With DFT-r2SCAN, we obtain for Ga3Pt2Sc2Si (#8) an interband ε2 (0.5 eV) of 30, an interband ε2 (0.75 eV) of 29, an interband ε2 (1 eV) of 22, an interband ε2 (1.25 eV) of 24, an interband ε2 (1.5 eV) of 25 and an interband ε2 (2 eV) of 23. Calculations on the (100) surface of Pd2Sc2Sn (#127) (15.0 Å film) with DFT-r2SCAN yield a density of states within about 0.2 eV of the Fermi level of 0.479 states/eV per atom. With DFT-r2SCAN, we obtain for orthorhombic perovskite terbium scandate (at 300 K) a median free path (heat carriers) of 52 nm, a median speed (heat carriers) of 3.2 km/s and a median lifetime (heat carriers) of 13 ps. Calculations on the Ga0.375In0.625Sb/InSb heterojunction grown on InAs0.1875Sb0.8125(001) with HSE06 + SOC (remark: a layer has next to no gap) yield an electron barrier from the first layer into the second of 0.098 eV, a hole barrier from the first layer into the second of -0.007 eV, a calculated first layer's gap of 0.011 eV and a calculated second layer's gap of 0.102 eV.